Computed values

HfSnBr6 (#163) was studied in r2SCAN+rVV10, where its m_h* (ab plane) equals 2.3 mₑ and its hole effective mass along [001] equals 2.3 mₑ.

Within r2SCAN+rVV10, C7H12AgBrN2O7S (#2) is found to have a hole effective mass m_h* at 11° from the (100) normal of 11 mₑ, a m*_h (∥ [01−1]) of 21 mₑ and a hole effective mass m_h* at 11° to the [011] axis of 48 mₑ.

AgCuS (#62) was studied in DFT-r2SCAN, where its b-axis hole effective mass equals 0.29 mₑ, its hole effective mass along [001] equals 1.1 mₑ and its hole effective mass along [100] equals 4.4 mₑ.

Within r2SCAN+rVV10, KBeVTe3 (#11) is found to have a m*_h (∥ [101]) of 0.17 mₑ, a b-axis hole effective mass of 1.0 mₑ and a hole effective mass m_h* at 2° to the [10−1] axis of 16 mₑ.

CrP4O12 (#4) was studied in r2SCAN+U, where its b-axis hole effective mass equals 8.9 mₑ, its hole mass 17° off the ab-plane normal equals 12 mₑ and its m* of holes at 17° from the a-axis equals 49 mₑ.

Li3Ag3P2S8 (#1) was studied in DFT-r2SCAN, where its hole effective mass m_h* at 18° to the [01−1] axis equals 0.88 mₑ, its hole effective mass m_h* at 19° to the [1−1−1] axis equals 2.4 mₑ and its hole effective mass m_h* at 13° to the [110] axis equals 3.0 mₑ.

Within DFT-r2SCAN, NdOsO4 (Pna21) is found to have a hole effective mass along [001] of 3.1 mₑ, a b-axis hole effective mass of 4.2 mₑ and a hole effective mass along [100] of 14 mₑ.

C4H10N2 (#14) was studied in r2SCAN+rVV10, where its m_h at 10° to [001] equals 3.0 mₑ, its b-axis hole effective mass equals 3.6 mₑ and its hole effective mass m_h* at 10° from the (100) normal equals 9.0 mₑ.

Within r2SCAN+rVV10, Tl3Ce2ScS6 (#12) is found to have a b-axis hole effective mass of 32 mₑ and a m* of holes at 2° from the a-axis of 35 mₑ.

ZnGa2Te4 (#111) was studied in r2SCAN+rVV10, where its m_h* (ab plane) equals 0.48 mₑ and its hole effective mass along [001] equals 0.64 mₑ.

K2Hg2(SO3)Cl4 (P21/m) was studied in DFT-r2SCAN, where its b-axis hole effective mass equals 0.86 mₑ, its m_h at 8° to [001] equals 1.7 mₑ and its hole effective mass m_h* at 8° from the (100) normal equals 5.1 mₑ.

Within r2SCAN+rVV10, C7NBrF4 (Pna21) is found to have a hole effective mass along [001] of 4.0 mₑ, a b-axis hole effective mass of 4.1 mₑ and a hole effective mass along [100] of 12 mₑ.